[r2SCAN+rVV10] SrRhSb (P2₁/c, monoclinic): magnetic moment = 0.00 μ_B/atom
[r2SCAN with HSE06 band edges] Cu3GaAl2Se6 (C2), N on Se's site, site 4c at 0.08 0.38 0.67, in the growth that favours it most: defect formation enthalpy with the Fermi energy at midgap = 2.03 eV
[r2SCAN+U+rVV10] K2TlTiBr6 (P-1): Ti 3d-band center vs. VBM (occupied states) = -2.09 eV, number of 4p electrons per bromine atom in filled states = 5.5, Br 4p-band center vs. VBM (occupied states) = -2.30 eV
[r2SCAN meta-GGA] NbV₂Mo₃ (P4/mmm, tetragonal): number of 4d electrons per niobium atom in filled states = 4.2, band center ε_4d − EF of occupied Nb states = -2.22 eV, number of 3d electrons per vanadium atom in filled states = 3.8, band center ε_3d − EF of occupied V states = -1.57 eV, number of 4d electrons per molybdenum atom in filled states = 5.3, band center ε_4d − EF of occupied Mo states = -2.10 eV
[HSE06 hybrid DFT] hexagonal gallium mononitride, complex formed by a Ge substitutional on Ga and an O substitutional on N: metastable ε(2+/+) − Ev = 2.85 eV, metastable Ec − ε(2+/+) = 0.35 eV, metastable ε(+/0) − Ev = 2.37 eV, metastable Ec − ε(+/0) = 0.82 eV
[r2SCAN shifted to the HSE06 gap] YPuO4 (P4/mmm): refractive index in the long-wavelength limit = 2.51, ε∞ = 6.28, RI at 589 nm = 3.17, static electronic birefringence = 0.201, birefringence at 589 nm = 0.746, energy at which direct absorption first reaches 1 per micrometre = 1.93 eV
[HSE06 hybrid DFT] PbU2Se5 (P21/c): computed energy gap = 1.60 eV
[revTPSS] HfScCu (P4/nmm): near-Fermi-level density of states (DOS, window half-width ≈ 0.2 eV) = 1.252 states/eV per atom